{"compound": "CuAl(Te0.104S0.896)2", "space_group": "I-42d, tetragonal", "system": "random mixed crystal", "method": "r2SCAN+rVV10", "average nearest-neighbor distance d(Cu–Te) [Å]": 2.54, "average nearest-neighbor distance d(Cu–S) [Å]": 2.31, "average nearest-neighbor distance d(Al–Te) [Å]": 2.55, "average nearest-neighbor distance d(Al–S) [Å]": 2.27}
{"compound": "AlSb0.964N0.036", "space_group": "F-43m, cubic", "system": "random mixed crystal", "method": "r2SCAN+rVV10", "average nearest-neighbor distance d(Al–Sb) [Å]": 2.67, "average nearest-neighbor distance d(Al–N) [Å]": 2.02}